First-principles data

Compound	Space group	Method	Maximum p-type thermoelectric figure of merit at 900 K (κ_L scaled from 300 K)
orthorhombic BeGeN₂	Pna2₁	derived from AMSET without the carriers' screening of phonons (r²SCAN's bands fitted to HSE06's, with spin-orbit coupling), and from the phonons' Boltzmann equation (r²SCAN)	0.054